DFT (PBEsol) predicts that tetragonal Sr2SbBr (I41/amd) has a unit cell volume of 557.4 Å³ and a number of formula units Z of 4.

DFT (PBEsol) predicts that tetragonal IrPtAl2 intermetallic (P4/mmm) has a volume of the conventional unit cell of 55.32 Å³, a number of formula units Z of 1 and a volume per atom of 13.83 Å³.

hybrid DFT (HSE06) gives tetragonal SrZn2Al2 intermetallic (P4/mmm) a unit-cell volume of 104.2 Å³ and a number of formula units Z of 1.

r2SCAN+rVV10 predicts that monoclinic B13C4N13 (Cc) has a unit cell volume (120 atoms) of 1058 Å³.